Computed values

ScInSn in Cmcm | r²SCAN | G: 41.7 GPa | modulus of elasticity: 104 GPa | Poisson ratio: 0.25 | mass density: 6.65 g/cm^3 | bulk modulus: 67.3 GPa | A^U: 0.52
Sr<sub>3</sub>CaS<sub>4</sub> in Cmmm, no. 65 | r²SCAN | G: 37 GPa | modulus of elasticity: 90 GPa
cryolite-type sodium hexafluoronickelate(III) | r²SCAN+U | G: 27.2 GPa | modulus of elasticity: 69.9 GPa | Poisson ratio: 0.29 | mass density: 3.34 g/cm^3 | bulk modulus: 54.2 GPa | A^U: 0.38
La<sub>2</sub>MnRh<sub>3</sub>Ge<sub>4</sub> in P-4m2, no. 115 | r²SCAN | G: 62.1 GPa | modulus of elasticity: 158 GPa | Poisson ratio: 0.27 | mass density: 8.23 g/cm^3 | bulk modulus: 115 GPa | A^U: 0.35
CrZr<sub>2</sub>Se<sub>4</sub> in C2/m, no. 12 | r²SCAN | G: 38.1 GPa | modulus of elasticity: 93.9 GPa | Poisson ratio: 0.23 | mass density: 5.89 g/cm^3 | bulk modulus: 57.6 GPa | A^U: 0.35
Ba3Si6O9N4 in P3 | r²SCAN | G: 57 GPa | modulus of elasticity: 143 GPa
HoCu3Mn4O12 in Im-3 | r²SCAN+U | G: 109 GPa | modulus of elasticity: 280 GPa | Poisson ratio: 0.29 | mass density: 6.69 g/cm^3 | bulk modulus: 222 GPa | A^U: 0.01
Mg<sub>5</sub>Fe(CO<sub>3</sub>)<sub>6</sub> in P-3, no. 147 | r²SCAN | G: 65 GPa | modulus of elasticity: 165 GPa
ZrMn<sub>6</sub>Sn<sub>6</sub> in P6/mmm, no. 191 | r²SCAN | G: 54 GPa | modulus of elasticity: 128 GPa
Au3In in I4/mmm | r²SCAN | G: 18.0 GPa | modulus of elasticity: 51.7 GPa | Poisson ratio: 0.43 | mass density: 15.9 g/cm^3 | bulk modulus: 128 GPa | A^U: 0.50
Cd<sub>4</sub>BeS<sub>5</sub> in I-4, no. 82 | r²SCAN+rVV10 | G: 22 GPa | modulus of elasticity: 60 GPa
SrCuScTe<sub>3</sub> in Cmcm, no. 63 | r²SCAN+rVV10 | G: 22 GPa | modulus of elasticity: 57 GPa